{"compound": "BaRu2C2", "space_group": "Fddd", "system": "99Ru nuclear gamma resonance (NGR) spectrum", "method": "r2SCAN", "Ru Mössbauer shift δ (w.r.t. Ru metal) [mm/s]": -0.20, "Ru quadrupole interaction eQV_zz [mm/s]": 0.50, "principal component of the electric field gradient at the ruthenium site [×10²¹ V/m²]": 6.41, "EFG asymmetry parameter η at the Ru site": 0.67}